Computed values

With r2SCAN+rVV10, we obtain for cubic La3MgO (Pm-3m) an ε2^inter(3 eV) of 5.5 and an ε2^inter(5 eV) of 3.6. With DFT-r2SCAN, we obtain for rhombohedral La2Pt6ZnB (R-3m) an ε2^inter(0.5 eV) of 26, an ε2^inter(0.75 eV) of 28, an ε2^inter(1 eV) of 29, an ε2^inter(1.25 eV) of 30, an ε2^inter(1.5 eV) of 24 and an ε2^inter(2 eV) of 23. With DFT-r2SCAN, we obtain for monoclinic Zr2RhAs (P21/m) an ε2^inter(3 eV) of 15 and an ε2^inter(5 eV) of 11. With DFT-r2SCAN, we obtain for LaPd3O4 (Pm-3n) an ε2^inter(0.5 eV) of 20, an ε2^inter(0.75 eV) of 5.2, an ε2^inter(1 eV) of 6.0, an ε2^inter(1.25 eV) of 9.2, an ε2^inter(1.5 eV) of 12 and an ε2^inter(2 eV) of 7.0. With DFT-r2SCAN, we obtain for Ca4Pd2N (I4/mmm) an ε2^inter(0.5 eV) of 17, an ε2^inter(0.75 eV) of 3.4, an ε2^inter(1 eV) of 3.0, an ε2^inter(1.25 eV) of 3.7, an ε2^inter(1.5 eV) of 8.2 and an ε2^inter(2 eV) of 18. With DFT-r2SCAN, we obtain for cubic Ga7Sn (Fm-3m) an ε2^inter(0.5 eV) of 122, an ε2^inter(0.75 eV) of 40, an ε2^inter(1 eV) of 25, an ε2^inter(1.25 eV) of 26, an ε2^inter(1.5 eV) of 45 and an ε2^inter(2 eV) of 19. Calculations on rhombohedral YCu8In3 (R3m) with DFT-r2SCAN yield an ε2^inter(0.5 eV) of 91, an ε2^inter(0.75 eV) of 68, an ε2^inter(1 eV) of 63, an ε2^inter(1.25 eV) of 49, an ε2^inter(1.5 eV) of 46 and an ε2^inter(2 eV) of 25. With DFT-r2SCAN, we obtain for orthorhombic SrAu5Al3 (Cmcm) an ε2^inter(3 eV) of 8.5 and an ε2^inter(5 eV) of 5.0. Calculations on orthorhombic Ba2MgPt2 (Immm) with DFT-r2SCAN yield an ε2^inter(3 eV) of 8.2 and an ε2^inter(5 eV) of 5.2. Calculations on orthorhombic HfNiPdPt (Pmmm) with DFT-r2SCAN yield an ε2^inter(3 eV) of 26 and an ε2^inter(5 eV) of 8.7. With DFT-r2SCAN, we obtain for cubic YPd3S4 (Pm-3n) an ε2^inter(3 eV) of 9.7 and an ε2^inter(5 eV) of 7.5. With DFT-r2SCAN, we obtain for orthorhombic potassium (K) (Cmcm) an ε2^inter(3 eV) of 0.05 and an ε2^inter(5 eV) of 0.04. With DFT-r2SCAN, we obtain for cubic VNiRuGa (F-43m) an ε2^inter(0.5 eV) of 37, an ε2^inter(0.75 eV) of 46, an ε2^inter(1 eV) of 36, an ε2^inter(1.25 eV) of 28, an ε2^inter(1.5 eV) of 25 and an ε2^inter(2 eV) of 24. Calculations on tetragonal ScTiRh6 (P4/mmm) with DFT-r2SCAN yield an ε2^inter(3 eV) of 24 and an ε2^inter(5 eV) of 8.5. With r2SCAN+rVV10, we obtain for AgIrBr6 (C2/m) an ε2^inter(3 eV) of 2.1 and an ε2^inter(5 eV) of 3.2. With DFT-r2SCAN, we obtain for Rh8SbTe2 (Immm) an ε2^inter(3 eV) of 13 and an ε2^inter(5 eV) of 6.9.